DFT results

Calculations on BaAg2Ga (P63/mmc) with r2SCAN meta-GGA yield a visible light transmittance of a 10 nm film of 46 %, a spectral width of the indefinite-permittivity range of 0.00 eV and a mean interband ε″ (800–2500 nm) of 25.

Calculations on Ag2GeS3 (Cc) with r2SCAN meta-GGA (remark: signs depend on the cell's orientation) yield an electronic term of the EO tensor element r11 of 0.88 pm/V, an electronic term of the EO tensor element r62 of -3.74 pm/V, an electronic term of the EO tensor element r21 of -3.47 pm/V, an electronic term of the EO tensor element r42 of 3.39 pm/V, an electronic term of the EO tensor element r23 of 3.48 pm/V and an electronic term of the EO tensor element r51 of 1.26 pm/V.